| crystal | symmetry | functional | result |
|---|---|---|---|
| NiCoO2 (nickel cobalt oxide) | P4/mmm | r²SCAN+U | unit-cell volume (Z = 1) 37.68 Å³ |
| Sc3S (scandium sulfide) | Cmcm | r2SCAN | unit-cell volume 321.3 Å³; number of formula units Z 4 |
| half-Heusler hafnium nickel stannide | - | LDA | unit-cell volume (12 atoms) 215.4 Å³; volume per atom 17.95 Å³ |
| CdCuCsSeS | C2/m | HSE06 | unit-cell volume (20 atoms) 592.4 Å³; volume per atom 29.62 Å³ |
| Mg2ScTaO6 (magnesium scandium tantalum oxide) | Pmm2 | PBE | unit-cell volume 141.1 Å³; number of atoms in the cell 10 |
| intermetallic BaMgCu | P4/nmm | r²SCAN+rVV10+SOC | unit-cell volume 175.6 Å³; number of formula units Z 2 |
| intermetallic NbW3 | Fm-3m | r2SCAN | unit-cell volume 261.5 Å³; number of atoms in the cell 16; volume per atom 16.35 Å³ |
| Hf4CuNi3Ge8 | I-42m | PBEsol | unit-cell volume 499.7 Å³; number of formula units Z 2 |